Simulation summary

Sr3CoInO6 [R-3c, rhombohedral] by r2SCAN+U → rms vibrational amplitude of strontium in the c direction at 298 K 0.072 Å, square root of the mean-square displacement (MSD) of Sr along an axis normal to c at 298 K 0.071 Å, rms vibrational amplitude of cobalt in the c direction at 298 K 0.052 Å, square root of the mean-square displacement (MSD) of Co along an axis normal to c at 298 K 0.057 Å, rms vibrational amplitude of indium in the c direction at 298 K 0.054 Å, square root of the mean-square displacement (MSD) of In along an axis normal to c at 298 K 0.067 Å
Ga2VO4 [Imma] by r2SCAN+U → rms displacement of O along the a axis at 298 K 0.069 Å, rms displacement of O along the b axis at 298 K 0.070 Å, rms vibrational amplitude of oxygen in the c direction at 298 K 0.067 Å
lithium carbodiimide (Li2CN2) [I4/mmm, tetragonal] by DFT (r2SCAN) → rms vibrational amplitude of lithium in the c direction at 298 K 0.141 Å, square root of the mean-square displacement (MSD) of Li along an axis normal to c at 298 K 0.121 Å, rms vibrational amplitude of carbon in the c direction at 298 K 0.110 Å, square root of the mean-square displacement (MSD) of C along an axis normal to c at 298 K 0.104 Å, rms vibrational amplitude of nitrogen in the c direction at 298 K 0.110 Å, square root of the mean-square displacement (MSD) of N along an axis normal to c at 298 K 0.123 Å
NaSmCoWO6 [P2_1, monoclinic] by r2SCAN+U → rms displacement of O along the a axis at 298 K 0.082 Å, rms displacement of O along the b axis at 298 K 0.084 Å, rms vibrational amplitude of oxygen in the c direction at 298 K 0.083 Å
ZnMnAsO6 [P-31c, trigonal] by r2SCAN+U → rms vibrational amplitude of oxygen in the c direction at 298 K 0.083 Å, square root of the mean-square displacement (MSD) of O along an axis normal to c at 298 K 0.075 Å
calcium tungsten oxide (CaWO4) [I4_1/a, tetragonal] by DFT (r2SCAN) → rms vibrational amplitude of calcium in the c direction at 298 K 0.083 Å, square root of the mean-square displacement (MSD) of Ca along an axis normal to c at 298 K 0.086 Å, rms vibrational amplitude of tungsten in the c direction at 298 K 0.087 Å, square root of the mean-square displacement (MSD) of W along an axis normal to c at 298 K 0.071 Å, rms vibrational amplitude of oxygen in the c direction at 298 K 0.098 Å, square root of the mean-square displacement (MSD) of O along an axis normal to c at 298 K 0.096 Å
CuSe2Br [P2_1/c, monoclinic] by r2SCAN+rVV10 → rms displacement of Cu along the a axis at 298 K 0.115 Å, rms displacement of Cu along the b axis at 298 K 0.144 Å, rms vibrational amplitude of copper in the c direction at 298 K 0.169 Å, rms displacement of Se along the a axis at 298 K 0.116 Å, rms displacement of Se along the b axis at 298 K 0.133 Å, rms vibrational amplitude of selenium in the c direction at 298 K 0.148 Å
Na2Ca3Si3O10 [C2/c, monoclinic] by DFT (r2SCAN) → rms displacement of Na along the a axis at 298 K 0.120 Å, rms displacement of Na along the b axis at 298 K 0.107 Å, rms vibrational amplitude of sodium in the c direction at 298 K 0.109 Å, rms displacement of Ca along the a axis at 298 K 0.091 Å, rms displacement of Ca along the b axis at 298 K 0.081 Å, rms vibrational amplitude of calcium in the c direction at 298 K 0.086 Å
NaMo2(PO4)3 [C2, monoclinic] by r2SCAN+U → rms displacement of P along the a axis at 298 K 0.067 Å, rms displacement of P along the b axis at 298 K 0.067 Å, rms vibrational amplitude of phosphorus in the c direction at 298 K 0.071 Å, rms displacement of O along the a axis at 298 K 0.110 Å, rms displacement of O along the b axis at 298 K 0.110 Å, rms vibrational amplitude of oxygen in the c direction at 298 K 0.106 Å
Ca4Sn3GeN8 [R-3m, rhombohedral] by DFT (r2SCAN) → rms vibrational amplitude of nitrogen in the c direction at 298 K 0.069 Å, square root of the mean-square displacement (MSD) of N along an axis normal to c at 298 K 0.070 Å
SrBr2·H2O [Pnma, orthorhombic] by DFT (r2SCAN) → rms displacement of H along the a axis at 298 K 0.265 Å, rms displacement of H along the b axis at 298 K 0.270 Å, rms vibrational amplitude of hydrogen in the c direction at 298 K 0.271 Å, rms displacement of Br along the a axis at 298 K 0.134 Å, rms displacement of Br along the b axis at 298 K 0.136 Å, rms vibrational amplitude of bromine in the c direction at 298 K 0.139 Å
Cs2PdI2Cl4 [I4/mmm] by r2SCAN+rVV10 → rms vibrational amplitude of chlorine in the c direction at 298 K 0.171 Å, square root of the mean-square displacement (MSD) of Cl along an axis normal to c at 298 K 0.144 Å